Formula & Space group & Theory & Result \\
\hline
CoMnSe₂ & R3m & r2SCAN+rVV10 & unit cell volume (hexagonal axes, 12 atoms) 271.0 Å³ \\
α-Ti₃Au & - & EAM (force field) & conventional cell volume (Z = 1) 72.30 Å³; volume per atom 18.07 Å³ \\